First-principles data

When WSBr4 (space group P-1) is calculated with DFT-PBE, the volume of the unit cell (Z = 2) is 511.8 Å³.
We ran DFT-r2SCAN on CoPtP (space group Pmn21) and found that its volume of the unit cell is 77.76 Å³ and its number of atoms in the cell is 6.
When EuHf6WO16 (space group P1) is calculated with DFT-r2SCAN, the volume of the unit cell is 289.9 Å³ and the number of atoms in the cell is 24.
We ran DFT-PBEsol on MoTaTi2C4 (space group P2/m) and found that its volume of the unit cell (Z = 1) is 81.60 Å³.
When SnNiTiS3 (space group P21/m) is calculated with vdW-DF2, the volume of the unit cell (12 atoms) is 256.3 Å³ and the volume per atom is 21.36 Å³.
When BiLi2SeBr3 (space group P3m1) is calculated with r2SCAN+D4, the volume of the unit cell (7 atoms) is 195.7 Å³ and the volume per atom is 27.96 Å³.
When KAg2PCl6 (space group R3) is calculated with rev-vdW-DF2, the volume of the unit cell (hexagonal axes, 30 atoms) is 902.3 Å³.
When TlY3 (space group Pm-3m) is calculated with DFT-r2SCAN, the volume of the unit cell (4 atoms) is 115.7 Å³.
We ran DFT-PBEsol on TaFeO4 (space group C2/m) and found that its volume of the unit cell (24 atoms) is 309.0 Å³.
We ran DFT-PBEsol on AlTaHfC (space group P-6m2) and found that its volume of the unit cell (8 atoms) is 120.3 Å³.
When PdMo5TiTa (space group Immm) is calculated with PET-OMat-S (machine-learned potential), the volume of the unit cell is 255.6 Å³ and the number of atoms in the cell is 16.
We ran DFT-PBEsol on ZnCd4SSe4 (space group R3m) and found that its volume of the unit cell (hexagonal axes) is 787.0 Å³, its number of formula units Z is 3 and its volume per atom is 26.23 Å³.